crystal & symmetry & case & theory & remark & result & experiment \\
\hline
LiMnCl$_3$ & No. 161 & - & r2SCAN+U & - & calculated smallest valence-to-conduction band separation at the same k-point 4.79 eV & - \\
Cs4Rb3Ni2F11 & I4/mmm & - & r2SCAN+U & - & density ρ 4.67 g/cm3; formation energy ΔE$_{cp}$ relative to the most competing phases 11 meV per atom & - \\
Ta$_3$WC$_3$ & No. 123 & - & DFT-r2SCAN & - & cell volume per atom 12.0 Å^3/atom & - \\
Nb$_3$MoN$_4$ & No. 187 & - & SevenNet-0 (machine-learned potential) & - & cell volume per atom 10.8 Å^3/atom & - \\
fluorite-type PtGa$_2$ & No. 225 & -1% isotropic strain within the (110) plane & DFT (LDA) & doubtful & strain energy 1.558 meV per atom & - \\
2H-LiNbS$_2$ & - & - & GW (G₀W₀@PBE) & - & calculated minimum direct band gap 2.050 eV & - \\
Li$_2$CaMgF$_6$ & No. 4 & - & DFT-r2SCAN & - & modulus of rigidity 32 GPa; Young's modulus E 84 GPa & - \\
ScHf$_2$TiN$_5$ & No. 8 & - & DFT-r2SCAN & - & density ρ 7.53 g/cm3; cohesive energy 6.91 eV per atom & - \\
WBe$_{12}$ & No. 139 & (111) facet & DFT-r2SCAN & - & surface energy γ 2.55 J/m² & - \\
Li$_2$HgBr$_4$ & No. 31 & - & DFT-PBEsol & - & total magnetic moment per atom 0.00 μB per atom & - \\
rutile-type IrO$_2$ & - & - & DFT-PBEsol & - & c-axis resistivity scaling figure of merit (ρ$_{0λ}$) 15.54 10⁻¹⁶ Ω m² & - \\
ordered TlI$_{0.25}$Cl$_{0.75}$ & No. 229 & - & r2SCAN+rVV10 & - & wavenumber of the lowest optical phonon at the Γ point -22 cm^-1; max. Gamma-point phonon frequency (incl. LO/TO splitting) 140 cm^-1 & - \\
U$_2$B$_2$C & No. 139 & - & DFT-r2SCAN & - & cell volume per atom 14.2 Å^3/atom & - \\
ilmenite-type MgGeO3 & R-3 & - & DFT-r2SCAN & - & electron band mass 0.37 m₀ & - \\
SnO$_2$ & No. 154 & - & HSE06@PBE & - & calculated minimum direct band gap 3.482 eV & SnO2 (P42/mnm): band gap = 3.6 eV (bulk) \\
Na$_2$BaZrS$_4$ & No. 122 & - & DFT-r2SCAN & - & cell volume per atom 26.1 Å^3/atom & - \\